Computed values

K2PtBr6 (C2/m) | HSE06 | theoretical Eg^dir: 2.27 eV | theoretical SOC-corrected band gap: 2.17 eV | theoretical minimum direct band gap with spin-orbit coupling: 2.28 eV
orthorhombic Mg5P2Te2 (Pbam) | r2SCAN+rVV10 | theoretical Eg^dir: 1.83 eV
monoclinic TiMoSi4 (C2/m) | r2SCAN | σ_abs/V for a small spherical nanoparticle in water at λ = 400–700 nm: 9.6 μm²/μm³ | σ_abs/V for a small spherical nanoparticle in water at λ = 700–1350 nm: 5.8 μm²/μm³
monoclinic CsLiTeBr4Cl2 (C2), at 8 GPa | TASK | reciprocal of the direction-averaged inverse hole effective mass: 0.841 m_e
triclinic C12H12Br2CdN2O2 (P-1), positive charge carriers (holes) | r2SCAN+SOC (remark: The holes are so heavy that they may hop rather than move in bands, which the calculation assumes) | peak relaxation-time-normalized power factor at 300 K: 7.5 ×10¹⁰ W/(m K² s) | peak relaxation-time-normalized power factor at 600 K: 12 ×10¹⁰ W/(m K² s) | peak relaxation-time-normalized power factor at 900 K: 13 ×10¹⁰ W/(m K² s)
NbRuRhGa (F-43m) | r2SCAN | N_4d(EF) of Nb in states/(eV·Nb atom): 0.86 | N_4d(EF) of Ru in states/(eV·Ru atom): 0.60 | N_4d(EF) of Rh in states/(eV·Rh atom): 0.72 | N_4s(EF) of Ga in states/(eV·Ga atom): 0.017 | N_4p(EF) of Ga in states/(eV·Ga atom): 0.21
cubic Cs2AgYCl6 (Fm-3m) | HSE06 | theoretical band gap: 5.41 eV
hexagonal CaAgSb (P63mc) | r2SCAN+rVV10 | high-frequency edge of the phonon DOS: 223 cm^-1 | mean phonon frequency: 121 cm^-1 | ΘD from the first moment of the phonon DOS: 231 K | largest phonon band gap: 0 cm^-1 | ZPE: 22.4 meV/atom | cV(298 K): 0.268 J g⁻¹ K⁻¹
amorphous Sb–Te–Se (42 at.% Sb, 23 at.% Te and 35 at.% Se) | r2SCAN+rVV10 (remark: a learned potential made the glass; its conductivities tend to be high) | Cahill–Pohl κ_min at 300 K: 0.25 W/mK | Cahill–Pohl κ_min(T → ∞): 0.25 W/mK | longitudinal acoustic velocity: 2.26 km s⁻¹ | transverse speed of sound: 1.20 km s⁻¹
tetragonal Y3Si6N11 (P4bm), (100) face, top layer N, then Si, from the bulk band edges | HSE06 | surface ionisation energy: 5.66 eV
amorphous Ti0.53Ta0.3Nb0.11Si0.06Ox | r2SCAN with HSE06's shift (remark: a learned potential made the glass) | theoretical Tauc-plot optical bandgap: 4.160 eV | refractive index n at λ = 633 nm: 2.257
P-3m1 Ta2C(10-10) on P63/mmc V2AlC(10-10) | r2SCAN+rVV10 | interface separation energy: 3.66 J/m^2 | shortest interatomic distance across the interface: 1.93 angstrom | contact potential difference Φ(Ta2C) − Φ(V2AlC): 0.95 eV
rhombohedral BaNi4O8 (R-3m) | r2SCAN+U | Ba-projected mean phonon frequency: 87 cm^-1 | Ni-projected mean phonon frequency: 337 cm^-1 | O-projected mean phonon frequency: 488 cm^-1
orthorhombic Sr2GeSe4 (Ama2), electron transport | r2SCAN+SOC | peak relaxation-time-normalized power factor at 300 K: 2.7 ×10¹⁰ W/(m K² s) | peak relaxation-time-normalized power factor at 600 K: 7.0 ×10¹⁰ W/(m K² s) | peak relaxation-time-normalized power factor at 900 K: 11 ×10¹⁰ W/(m K² s)
cubic LiCa4B3N6 (Im-3m) | r2SCAN | dominant Raman mode frequency: 1096 cm^-1 | area percentage of the strongest Raman peak: 82 | scattering efficiency of the most intense Raman band: 330 ×10⁻⁹ per cm per sr | total Raman scattering efficiency S: 410 ×10⁻⁹ per cm per sr | average high-frequency dielectric constant ε∞: 4.09
defect chalcopyrite HgAl2Se4, antisite Se on the Al sublattice (Se_Al), site 2b at 0 0 0.5 | HSE06 | (+1/0) charge transition level above the VBM: 1.22 eV | (+1/0) charge transition level below the CBM: 1.19 eV | (0/−1) charge transition level above the VBM: 1.56 eV | (0/−1) charge transition level below the CBM: 0.85 eV
tetragonal Ra2MnTaO6 (I4/mmm) | r2SCAN+U | magnetization M: 0.00 μ_B/atom
tetragonal Na2MnGe2Se6 (I4/mcm), on the r2SCAN+rVV10 structure | HSE06 | theoretical Eg^dir: 2.39 eV
tetragonal CaMgSi (P4/nmm) | r2SCAN | ΔE_hull: 25 meV/atom | cohesive energy (E_coh): 3.30 eV per atom | ρ: 2.20 g/cc
monoclinic AlNSeBr3 (P21/c) | r2SCAN+rVV10 | principal EFG component Vzz at the Al site: 1.19 ×10²¹ V/m² | asymmetry parameter η of the Al EFG tensor: 0.72 | Al NQCC (absolute value): 4.20 MHz | highest Al NQR frequency: 1.16 MHz | principal EFG component Vzz at the N site: 5.21 ×10²¹ V/m² | asymmetry parameter η of the N EFG tensor: 0.24
tetragonal Sr2Rh4PdSb3 (P-4m2) | r2SCAN | elastic stiffness constant C11: 142 GPa | elastic stiffness constant C12: 71.6 GPa | elastic stiffness constant C13: 107 GPa | elastic stiffness constant C33: 154 GPa | elastic stiffness constant C44: 39.5 GPa | elastic stiffness constant C66: 29.5 GPa
RaF2 (Fm-3m) | PBE0 | static k value: 8.3
orthorhombic In2CrWO8 (Cmmm) | r2SCAN+U shifted to the HSE06 gap | refractive index in the long-wavelength limit: 2.23 | high-frequency dielectric constant ε∞: 4.95 | n at 589 nm: 2.33 | birefringence Δn at long wavelengths: 0.349 | optical birefringence at 589 nm: 0.459 | direct absorption onset at α = 1 μm⁻¹: 3.07 eV
monoclinic KNaPaTe3 (P21/m) | HSE06 | theoretical band gap: 1.95 eV